4H-niobium diselenide | r²SCAN+rVV10 | E_exf per unit area 22.5 meV/Å²
Ba₂AgZn₄Ga₃ (P4̄m2) | DFT (r2SCAN) | reflectance dip wavelength 720 nm | reflectance at the dip 58 %
TaAgGa₂ (P4/mmm) | DFT (r2SCAN) | minimum optical phonon frequency ω_min at the Γ point (imaginary modes negative) 93.17 1/cm
Sr2CoN2 (I4/mmm) | DFT (r2SCAN) | cobalt 3d occupation number per atom 7.2 | Co 3d-band center vs. VBM (occupied states) -2.94 eV | nitrogen 2p occupation number per atom 4.6 | N 2p-band center vs. VBM (occupied states) -1.72 eV
YPt2O4 (I41/a) | DFT (r2SCAN) | average QTAIM charge of Y 2.29 e | average QTAIM charge of Pt 1.03 e | average QTAIM charge of O -1.09 e
ScFe (Pm-3m) | DFT-PBEsol | electronic density of states near the Fermi level (within about 0.2 eV) 1.549 states/eV per atom | mean magnitude of the group velocity on the Fermi surface 2.568 10⁵ m/s | spin polarization ratio near the Fermi energy -75.88 % | largest single-site spin moment (m_max) 1.033 Bohr magnetons
InHfIrO₆ (P4₂nm) | DFT (r2SCAN) | convex hull distance ΔE_hull 71 meV/atom | atomisation energy per atom 5.69 eV atom⁻¹ | crystallographic density D_x 8.86 g/cm^3 | spin-orbit-corrected formation energy per atom -2.042 eV atom⁻¹
Nb₅Mo₅Si₆ (P1) | DFT (r2SCAN) | electronic density of states near the Fermi level (within about 0.4 eV) 0.547 states/eV per atom
In₂Ga₂AlP₅ (R3m) | DFT (r2SCAN) | cell parameter a 3.985 Å | c-axis lattice parameter 48.98 Å | crystallographic density D_x 4.074 g/cm^3 | mean nearest-neighbor separation 2.397 Å
BaP₃ (C2/m), evaluated at temperature T = 300 K | DFT (r2SCAN) | lattice thermal conductivity (k_L) 3.1 W/(m K) | κ_L (isotopically pure) 3.1 W/(m K) | κ_L at 100 nm grain size 2.0 W/(m K) | thermal diffusivity due to phonons 2.1 mm²/s | isochoric heat capacity Cv 1.50 MJ/(m³ K) | C_v-weighted anharmonic phonon linewidth as % of frequency 1.5
hexagonal chromium disilicide, Cd incorporated on the Si sublattice, 1 out of 18 | DFT (r2SCAN) | ΔE_sub 3.07 eV
YFI₂ (P6₃/mmc) | HSE06+D3 | cell parameter a 4.074 Å | c-axis lattice parameter 15.95 Å | crystallographic density D_x 5.239 g/cm^3 | mean nearest-neighbor separation 2.769 Å | shortest F nearest-neighbour distance 2.352 Å | first-shell F bond distance (max.) 2.352 Å
HgZnO2 (R-3m) | an optimally tuned hybrid with spin-orbit coupling | calculated bandgap energy 2.38 eV
K4Tl3MnO8 (C2/m) | DFT (r2SCAN) | potassium 3p occupation number per atom 5.9 | K 3p-band center vs. VBM (occupied states) -13.47 eV | thallium 6s occupation number per atom 0.8 | Tl 6s-band center vs. VBM (occupied states) -6.05 eV | thallium 6p occupation number per atom 0.7 | Tl 6p-band center vs. VBM (occupied states) -3.58 eV
KGd2CuSe4 (Cmcm) | r²SCAN+rVV10 | mean atoms-in-molecules (AIM) basin volume for K 20.4 Å^3 | mean atoms-in-molecules (AIM) basin volume for Gd 17.4 Å^3 | mean atoms-in-molecules (AIM) basin volume for Cu 14.7 Å^3 | mean atoms-in-molecules (AIM) basin volume for Se 34.0 Å^3
Sr₂Cu₂ThSe₅ (C2/m) | r²SCAN+rVV10 shifted to the HSE06 gap | refractive index for 589 nm light polarised at an angle of 6° to the a-axis 2.81 | n (E ∥ b, λ = 589 nm) 2.95 | n(589 nm) nearly ⊥ ab 2.95
praseodymium tetraboride (PrB₄) (P4/mbm), (221) surface | RPBE | RPBE ΔE_ads(*N) -1.14 eV
anti-CdI2-type Ti2O (P-3m1), +0.5% uniaxial strain along [0001] | DFT (r2SCAN) | mean strain normal to the load axis -0.122 %
Pd₅ZnAs (P4/mmm) | DFT (r2SCAN) | palladium 4d occupation number per atom 9.3 | Pd 4d-band center vs. E_F (occupied states) -2.67 eV | zinc 3d occupation number per atom 10 | Zn 3d-band center vs. E_F (occupied states) -6.76 eV | arsenic 4s occupation number per atom 1.6 | As 4s-band center vs. E_F (occupied states) -12.11 eV
Zr2InZn6 (P6/mmm) | DFT-PBEsol | minimum optical phonon frequency ω_min at the Γ point (imaginary modes negative) 78.50 1/cm
Pnma PtGe(011) on C2/c Nb2O5(100) | r²SCAN+rVV10 (remark: this method failed a lab check: work of separation) | separation work 0.69 J/m^2
LaCuZn (Pmma) | DFT (r2SCAN) | 5d-projected local density of states at the Fermi level per eV per lanthanum atom 1.28 | 4f-projected local density of states at the Fermi level per eV per lanthanum atom 0.14 | 3d-projected local density of states at the Fermi level per eV per copper atom 0.073 | 3d-projected local density of states at the Fermi level per eV per zinc atom 0.009
As₂SeS₂ (R3̄m) | r²SCAN with spin–orbit coupling (remark: The undoped crystal's own electrons and holes change the coefficient by 10 μV/K or more up to 10¹⁹ per cm³ at 900 K, and the second set's often at heavier doping and lower temperature too. Those values hang on the gap, and on giving electrons and holes the same relaxation time. r2SCAN usually makes a gap too narrow. HSE06 gives these bands a gap of 1.16 eV) | thermopower of the undoped material at 600 K assuming DOS-proportional scattering -582 μV K⁻¹ | thermopower of the undoped material at 900 K assuming DOS-proportional scattering -370 μV K⁻¹
ZnAl2O4 spinel (Fd-3m), (100) surface, ending in half a plane of Zn over 2 O, from the bulk band edges | hybrid DFT (HSE06) | surface ionization energy 7.33 eV
CaRh2Ge2 (I4/mmm) | DFT (r2SCAN) | C11 206 GPa | C12 88.2 GPa | C13 68.3 GPa | C33 164 GPa | C44 56.7 GPa | C66 91.9 GPa
Zn₂MoO₅ (C2), at p = 6 GPa | hybrid DFT (HSE06) | minimum optical phonon frequency ω_min at the Γ point (imaginary modes negative) 108.3 1/cm
rhombohedral molybdenum disulfide | DFT (r2SCAN) | mean optical dielectric constant 11.90 | isotropic average of the static dielectric tensor 11.9 | average polar phonon energy 50 meV | ⟨ħω_ph⟩ 37 meV; vs measured: MoS2 (2H, P63/mmc): electronic permittivity 15.2 (in the basal plane, 298 K, Lorentz oscillator reflectance fit), static permittivity 15.4 (in the basal plane, infrared reflectivity)
CaGa₂Al (Cmcm) | DFT (r2SCAN) | gallium 4s occupation number per atom 1.2 | Ga 4s-band center vs. E_F (occupied states) -6.38 eV | gallium 4p occupation number per atom 2.4 | Ga 4p-band center vs. E_F (occupied states) -3.18 eV | aluminum 3p occupation number per atom 2.2 | Al 3p-band center vs. E_F (occupied states) -3.65 eV
La₂ZrSe₅ (Pnma) | r²SCAN+rVV10 shifted to the HSE06 gap | calculated onset energy in excess of the band gap E_g 0.43 eV | threshold energy for direct absorption of 10 per micrometer 2.50 eV | direct absorption coefficient at 589 nm 5.4 per μm | photovoltaic efficiency limit of a 0.5 μm film from direct optical transitions 19.7 %
Ba₂HgS₅ (Pnma) | r²SCAN+rVV10 shifted to the HSE06 gap | refractive index n (λ → ∞) 2.26 | ε_∞ 5.11 | refractive index at 589 nm 2.37 | Δn(λ → ∞) 0.121 | birefringence at 589 nm 0.137 | threshold energy for direct absorption of 1 per micrometer 2.83 eV
LaYGaAl (F4̄3m) | DFT (r2SCAN) | cell volume per atom 25.2 Å³ per atom
LaCo₂Cu₃ (P6/mmm) | DFT (r2SCAN) | cell volume per atom 14.9 Å³ per atom